First-principles data

Within r2SCAN, Y2Au3Ge (Pmm2) is found to have an elastic tensor component C11 of 114 GPa, an elastic tensor component C12 of 68.6 GPa, an elastic tensor component C13 of 53.3 GPa, an elastic tensor component C22 of 189 GPa, an elastic tensor component C23 of 119 GPa and an elastic tensor component C33 of 195 GPa.
CsNa2CuO2 (I4/mmm) was studied in r2SCAN, where its elastic tensor component C11 equals 66.4 GPa, its elastic tensor component C12 equals 26.9 GPa, its elastic tensor component C13 equals 32.8 GPa, its elastic tensor component C33 equals 56.2 GPa, its elastic tensor component C44 equals 1.6 GPa and its elastic tensor component C66 equals 34.2 GPa.
IrInSe₃ (No. 148) was studied in r2SCAN+rVV10, where its elastic tensor component C11 equals 125 GPa, its elastic tensor component C12 equals 51.7 GPa, its elastic tensor component C13 equals 31.7 GPa, its elastic tensor component C33 equals 59.2 GPa, its elastic tensor component C44 equals 17.1 GPa and its elastic tensor component C14 equals -1.8 GPa.
Sn₃Te₂S₂ (No. 12) was studied in r2SCAN+rVV10, where its elastic tensor component C44 equals 9.3 GPa, its elastic tensor component C55 equals 17.2 GPa, its elastic tensor component C66 equals 21.7 GPa, its elastic tensor component C15 equals 4.7 GPa, its elastic tensor component C25 equals 0.3 GPa and its elastic tensor component C35 equals 17.4 GPa.
IrNiCa₂N₂ (No. 136) was studied in r2SCAN, where its elastic tensor component C11 equals 251 GPa, its elastic tensor component C12 equals 183 GPa, its elastic tensor component C13 equals 56.6 GPa, its elastic tensor component C33 equals 131 GPa, its elastic tensor component C44 equals 41.0 GPa and its elastic tensor component C66 equals 154 GPa.
Fe₃Ca₂B₅ (No. 5) was studied in r2SCAN, where its elastic tensor component C44 equals 119 GPa, its elastic tensor component C55 equals 30.8 GPa, its elastic tensor component C66 equals 42.1 GPa, its elastic tensor component C15 equals -9.1 GPa, its elastic tensor component C25 equals -10.7 GPa and its elastic tensor component C35 equals -17.4 GPa.
V₂TaTi₂B₆ (No. 65) was studied in r2SCAN, where its elastic tensor component C44 equals 224 GPa, its elastic tensor component C55 equals 284 GPa and its elastic tensor component C66 equals 217 GPa.
americium(III) chloride (No. 176) was studied in r2SCAN, where its elastic tensor component C11 equals 54.8 GPa, its elastic tensor component C12 equals 21.1 GPa, its elastic tensor component C13 equals 34.2 GPa, its elastic tensor component C33 equals 73.2 GPa and its elastic tensor component C44 equals 29.4 GPa.